When monoclinic chromium(II) fluoride in P21/c is calculated with PBE+D3 (remark: D3 may have made this false), the spin moment of Cr is 3.00 μB. As measured, it has an ordered moment of 3.96 μB (distorted rutile, for Cr).
We ran vdW-DF2 on L12 CrPt3 in Pm-3m and found that its spin moment of Cr is 3.13 μB and its spin moment of Pt is 0.00 μB. Experiment gives it an ordered moment of 2.22 μB (for Cr, 300 K, ordered alloy) and an ordered moment of 0.27 μB (Cu3Au type, for Pt, ordered state).
We ran PBE0 on spinel cadmium chromium selenide and found that its spin moment of Cr is 3.03 μB.